Within r²SCAN, tetragonal Ca2Zn4GaSi3 in P-4m2, No. 115 is found to have a L* value of 75, a CIELAB red-green coordinate a* of 1, a CIELAB b* of -6 and a chroma C* of 6.
BaPrMn2O6 in P4/mmm was studied in r2SCAN+U, where its reflectivity (450 nm) equals 8 %, its reflectivity (550 nm) equals 15 %, its reflectivity (633 nm) equals 21 % and its reflectivity (650 nm) equals 21 %.